1. Ca4UN4 (space group C2/m): r²SCAN m_e* (DOS) 2.4 m_e, conduction-band effective DOS at 300 K 9.4e+19 per cm³, ΔE to next CB (same spin) 0.28 eV, m_h* (DOS) 16 m_e, VB effective density of states at 300 K 1.6e+21 per cm³, VB1–VB2 splitting in the spin channel of the VBM 0.11 eV
2. Cd3SSe2 (space group Imm2): PBEsol frequency of the lowest Γ-point optical mode (negative values denote imaginary frequencies) 41.27 cm-1, average lattice thermal conductivity at 300 K 8.938 W/(m·K), direction-averaged lattice contribution to the thermal conductivity at 300 K with every element isotopically pure 9.228 W/(m·K)
3. Sr3Mn2CmO8 (space group Amm2): r2SCAN+U Cm magnetic moment -6.43 Bohr magnetons
4. Ge(Se0.104S0.896)2 (space group Fdd2), randomly substituted solid solution: r2SCAN+rVV10 alloy formation energy relative to the end members 2.1 meV/atom, solid-solution interaction parameter W 0.034 eV per shared site, mass density 3.15 g/cm³, excess volume relative to Vegard's law 0.1 %
5. La11Ni4Ge6 (space group C2/m): r²SCAN elastic constant C11 84.2 GPa, elastic constant C12 43.5 GPa, elastic constant C13 38.4 GPa, elastic constant C22 103 GPa, elastic constant C23 45.5 GPa, elastic constant C33 92.9 GPa
6. LaZnSi (space group P6_3/mmc), point defect v_Zn⁰, 24-atom cell: HSE06 electronic DOS in a window of about ±0.4 eV centered on the Fermi energy 0.521 states/eV per atom
7. delafossite AgScO2: r²SCAN average atomic basin volume of silver from Bader analysis 20.2 Å3, average atomic basin volume of scandium from Bader analysis 8.4 Å3, average atomic basin volume of oxygen from Bader analysis 13.3 Å3
8. Pt2CuZn (space group I4/mmm): LDA (remark: doubtful: it includes the strain energy of another functional's geometry) formation energy -0.35 eV/atom
9. crystalline MoZrN2 electrode on a-HfO2, with 4.5 interfacial O atoms per nm²: r²SCAN (remark: a learned potential made the glass) electrode work function (WF) after interface cleavage 5.278 eV
10. antimonous sulfate (Sb2(SO4)3) (space group P2_1/c): r²SCAN r2SCAN E_g w/o SOC 4.72 eV
11. CsKH2 (space group R3m), on the lattice of CsRbH2: HSE06 computed bandgap 3.67 eV
12. HgCr5Se8 (space group C2/m): r²SCAN DOS(E_F) (with SOC) 0.28 per eV per atom
13. AgMg2AlTe4 (space group I-42m), Zn on Al's site: r2SCAN+rVV10, against HSE06's band edges donor transition level below the conduction band minimum 2.45 eV, acceptor ionization energy ΔE_A from the valence band edge 0.23 eV, trap depth of the deepest defect level, relative to the nearest band edge 0.23 eV
14. MgSe2 (space group C2/m): r2SCAN+rVV10 per-atom electron population of the occupied Se(4p) states 4.7, band center ε_4p − E_VBM of occupied Se states -3.05 eV
15. chalcopyrite silver thioaluminate: PBEsol a 5.629 Å, unit-cell edge length c 10.454 Å; vs experiment: a = 5.707, c = 10.28 Å (chalcopyrite, 298 K)
16. Y3Mg3RhIrCu (space group P-6): r²SCAN density of electronic states at ε_F 0.63 per eV per atom